Ba4SrTe5 (I4/mmm) was studied in PBEsol (remark: doubtful), where its CBM effective mass equals 0.36 m_e.

Within r2SCAN+rVV10, BiSe2 (C2/m) is found to have a CBM effective mass of 0.30 m_e.

strontium silver uranium sulfide (Sr2AgUS5) (Cmc21) was studied in r2SCAN+rVV10, where its CBM effective mass equals 10.00 m_e.

Within r2SCAN, SrCrTeO6 (P-31c) is found to have a CBM effective mass of 45.00 m_e.

Within LDA+U, ordered PbCd0.5Zn0.5OS (P3m1) (remark: doubtful) is found to have a CBM effective mass of 0.36 m_e.

rhombohedral lanthanum aluminate (+1.2% shear strain between [1-100] and [11-20]) was studied in MGGAC, where its CBM effective mass equals 0.61 m_e.

Within BEEF-vdW, BaSiP2O8 (C2/m) is found to have a CBM effective mass of 0.53 m_e.

potassium lutetium manganese sulfide (KLuMnS3) (Cmcm) was studied in r2SCAN, where its CBM effective mass equals 3.30 m_e.

Within r2SCAN+rVV10, pentafluorophenylsilver (Cmcm) is found to have a CBM effective mass of 1.70 m_e.

α-AgF2 (Pbca) was studied in r2SCAN, where its CBM effective mass equals 2.30 m_e.

Within mBJ, beryllium scandium aluminum selenide (BeScAlSe4) (I-4) is found to have a CBM effective mass of 1.06 m_e.

Within r2SCAN, ordered Lu2S2Te0.5Se0.5 (C2/m) is found to have a CBM effective mass of 0.37 m_e.

Within r2SCAN, SnSeO5 (C2/c) (at 1.5 GPa) is found to have a CBM effective mass of 0.45 m_e.

ordered Rb0.5K1.5SO4 (P-3m1) was studied in r2SCAN, where its CBM effective mass equals 0.66 m_e.

lead titanate (P21/m) was studied in r2SCAN+rVV10, where its CBM effective mass equals 1.80 m_e.

ordered CsMgSb0.5As0.5 (P4mm) was studied in r2SCAN+rVV10, where its CBM effective mass equals 0.39 m_e.